Computed values

BaAlBO4 in I-4 / r²SCAN / cell volume V 191.7 Å³ / number of formula units Z 2 / volume per atom 13.69 Å³
TiCoSi in P-62m, No. 189 / r²SCAN / volume of the unit cell (Z = 3) 115.6 Å³
GeSnO4 in P21/m / rigid-ion Morse (force field) (remark: doubtful) / unit cell volume (12 atoms) 140.9 Å³
HfTiAu10Zn8 in I4/mmm / r²SCAN / unit-cell volume 646.0 Å³ / number of atoms in the cell 40
Au<sub>3</sub>Sn<sub>2</sub>In in P-6m2, No. 187 / r²SCAN / cell volume 138.5 Å³ / number of formula units Z 1 / volume per atom 23.08 Å³
Ga<sub>3</sub>PAsSb in P3m1, No. 156 / GGA-PBE / conventional cell volume (6 atoms) 151.1 Å³
CsMgP in P6<sub>3</sub>/mmc, No. 194 / GGA-PBE / cell volume V 197.9 Å³ / number of formula units Z 2
Na2CoO3 in Cc / r²SCAN / unit cell volume (Z = 4) 273.8 Å³
Sr<sub>2</sub>SnS<sub>4</sub> in Ama2, No. 40 / r2SCAN+rVV10 / unit cell volume (28 atoms) 748.4 Å³ / volume per atom 26.73 Å³
LiH<sub>6</sub>AsO<sub>6</sub> in Pc, No. 7 / r2SCAN+rVV10 / unit cell volume (Z = 2) 197.1 Å³ / volume per atom 7.040 Å³
Zr<sub>3</sub>Pd<sub>3</sub>Al<sub>2</sub>Ga in Ama2, No. 40 / r²SCAN / cell volume V 634.0 Å³ / number of atoms in the cell 36
LaAgSb<sub>2</sub> in P4/nmm, No. 129 / r2SCAN+rVV10 / volume of the conventional unit cell 211.3 Å³ / number of formula units Z 2 / volume per atom 26.41 Å³
rubidium hydroxide in Amm2, No. 38 / r²SCAN / volume of the unit cell (Z = 2) 97.80 Å³
HfTiMoNi in P4mm / HSE / unit cell volume 63.49 Å³ / number of atoms in the cell 4
Cu2ZnNiO4 in P4122 / HSEsol / unit cell volume (Z = 4) 300.8 Å³ / volume per atom 9.400 Å³
BaZnB<sub>2</sub>O<sub>5</sub> in C2, No. 5 / r²SCAN / volume of the conventional unit cell 236.9 Å³ / number of atoms in the cell 18